Calculations on NaY3SiS7 in P6_3, hexagonal with DFT-HSE06 yield an optical permittivity ε_opt of 6.02, a refractive index (RI) of 2.45, a linear birefringence of 0.031, a R (below E_g) of 0.177 and a clamped-ion polarisability of 36.7 Å³ per formula unit. With r2SCAN+U and HSE06, we obtain for Cr2SnTeO8 in Cmmm, orthorhombic an optical permittivity ε_opt of 4.40, an ε_ionic of 6.11, a refractive index (RI) of 2.10, a linear birefringence of 0.176, a R (below E_g) of 0.126 and a clamped-ion polarisability of 16.5 Å³ per formula unit.